Simulation summary

rev-vdW-DF2 run on AlB5P6 [Amm2, orthorhombic] finished: cell volume = 411.8 Å³, number of atoms in the cell = 24, volume per atom = 17.16 Å³
r2SCAN+rVV10 run on rubidium thallium gold oxide RbTl2AuO2 [Pnnm, orthorhombic] finished: unit-cell volume (12 atoms) = 284.4 Å³, volume per atom = 23.70 Å³
PET-MAD-S 1.6 (machine-learned potential) run on gallium antimonide GaSb finished: cell volume = 231.3 Å³, number of atoms in the cell = 8
DFT-LDA run on AgLi2PSe4 [I-42m, tetragonal] finished: cell volume = 352.9 Å³, number of formula units Z = 2
DFT-LDA run on Cd7S2Te5 [R3m, rhombohedral] finished: unit cell volume (hexagonal axes, Z = 3) = 1293 Å³
r2SCAN+rVV10 run on yttrium zinc selenide Y2Zn2Se5 [P4_2/nmc, tetragonal] finished: volume of the unit cell = 431.5 Å³, number of formula units Z = 2, volume per atom = 23.97 Å³
GGA-PBEsol run on Ga6PN5 [Cm] finished: cell volume V = 312.9 Å³, number of atoms in the cell = 24
PET-OMat-S (machine-learned potential) run on WPb2 intermetallic [P6_222, hexagonal] finished: cell volume = 203.8 Å³, number of atoms in the cell = 9, volume per atom = 22.64 Å³
r²SCAN run on TiFe2In intermetallic [P4/mmm, tetragonal] (remark: doubtful: it relaxed to a cell whose proportions differ from the given one's by over 8%) finished: cell volume = 60.92 Å³, number of formula units Z = 1
r2SCAN+U run on lithium magnesium cobalt oxide Li3MgCo4O8 [R-3m, rhombohedral] finished: unit cell volume (hexagonal axes) = 404.6 Å³, number of formula units Z = 3, volume per atom = 8.430 Å³
GGA-PBE run on zinc-blende CdTe [F-43m] finished: cell volume V (Z = 4) = 290.0 Å³
GGA-PBEsol run on ZrNb2Be2Ge2 [Immm] finished: cell volume V = 203.4 Å³, number of formula units Z = 2
GGA-PBE run on InSn intermetallic [Cmme, orthorhombic] finished: cell volume V = 223.6 Å³, number of formula units Z = 4
r²SCAN run on NiAgAl2 intermetallic [Fm-3m, cubic] finished: unit cell volume = 221.2 Å³, number of formula units Z = 4
GGA-PBEsol run on LiHfRhGe [F-43m] finished: volume of the conventional unit cell = 234.4 Å³, number of atoms in the cell = 16
r2SCAN+D4 run on indium aluminum selenide In3AlSe6 [Cm, monoclinic] finished: volume of the conventional unit cell = 522.0 Å³, number of formula units Z = 2